First-principles data

orthorhombic NbV2C (No. 65) by G0W0@r2SCAN → hot-electron lifetime at 2 eV (G0W0) 5.0 fs, inelastic mean free path (IMFP) of 2 eV electrons from G₀W₀ 1.6 nm, inelastic mean free path (IMFP) of 5 eV electrons from G₀W₀ 0.5 nm, inelastic lifetime τ of 2 eV holes in the G0W0 approximation 4.9 fs, hot-hole inelastic mean free path λ_h at 2 eV from one-shot GW 1.3 nm